DFT results

B2 MgAg in Pm-3m was studied in PBE+D3(BJ) (remark: without LO-TO splitting), where its highest Γ-point phonon frequency equals 219 cm^-1. Li₂VS₂ in P3̄m1 was studied in DFT-r2SCAN, where its volumetric mass density equals 2.79 g/cc, its energy above the convex hull of competing phases equals 73 meV atom⁻¹ and its atomization energy per atom equals 4.11 eV atom⁻¹. Within DFT-PBE, Rb₂NaYH₆ in Fm3̄m is found to have a volumetric mass density of 2.54 g/cc and an atomization energy per atom of 2.30 eV atom⁻¹. Within DFT-r2SCAN, ScAl in Cmcm is found to have an atomic volume of 20.1 Å3/atom.